DFT results

HfSnS₃ (Pnma), sulfur antisite on the tin site by hybrid DFT (HSE06) (remark: further charges may be stable) → transition level above valence band (+2/0) 0.31 eV, transition level below conduction band (+2/0) 1.36 eV
Mg₂Pt₃In₂ (R3̄m) by DFT (r2SCAN) → field gradient Vzz (Mg) -1.73 ×10²¹ V/m², field gradient's asymmetry (Mg) 0.00, quadrupole coupling size (Mg) 8.32 MHz, highest NQR line (Mg) 2.49 MHz, field gradient Vzz (In) 13.3 ×10²¹ V/m², field gradient's asymmetry (In) 0.00
In₃Te₂Se₂ (C2/m) by r2SCAN+rVV10 → plasma frequency 3.48 eV, rms Fermi velocity 7.95 ×10⁵ m/s, resistivity times mean free path 33.4 ×10⁻¹⁶ Ω m², lowest plasma frequency 2.54 eV, highest plasma frequency 3.94 eV, resistivity times mean free path along best axis 26.2 ×10⁻¹⁶ Ω m²
YRh2 (Fd-3m) by DFT (r2SCAN) → field gradient Vzz (Y) 0.00 ×10²¹ V/m², field gradient Vzz (Rh) -5.54 ×10²¹ V/m², field gradient's asymmetry (Rh) 0.00
ZnInGaO4 (R3m), K on In's site by hybrid DFT (HSE06) (remark: further charges may be stable) → zero phonon line (electron capture at charge -1) 2.03 eV, relaxation energy (electron capture at charge -1) 1.04 eV, mean phonon energy (electron capture at charge -1) 44 meV, lower bound on the Huang Rhys factor (electron capture at charge -1) 23.8, classical barrier to nonradiative capture (electron capture at charge -1) 0.23 eV, emission peak if radiative (electron capture at charge -1) 0.99 eV
ordered BaIn₀.₅Ga₃.₅ (P4̄m2) by DFT (r2SCAN) → volume 23 Å³ per atom
MoSi₂ (001) (I4/mmm)/Mg₃P₂ (100) (Ia3̄) interface, fit 2 by r2SCAN+rVV10 (remark: this method failed a lab check: work of separation) → work of separation 1.80 J/m²
K₂Te₂O₅ (P2₁/c) by DFT (r2SCAN) → electron Frohlich coupling 4.78, electron polaron binding 212 meV, hole Frohlich coupling 6.09, mean longitudinal polar phonon 42 meV